compound	space group	method	result
C₂₆H₃₀O₁₀	P1̄, no. 2	r2SCAN+rVV10	unit cell volume (66 atoms) 565.0 Å³
CoCuAl2	P4/mmm	DFT-r2SCAN	unit cell volume 48.46 Å³; number of formula units Z 1
Ag₂Sb₂Se₅S	Cm, no. 8	DFT-r2SCAN	cell volume V 545.5 Å³; number of atoms in the cell 20
Sb2O3	P-3m1	r2SCAN+rVV10	cell volume V 363.6 Å³; number of formula units Z 4